Calculated properties

We ran DFT-r2SCAN on Ta4GaGeC2 in P-6m2 and found that its incompressibility is 215 GPa.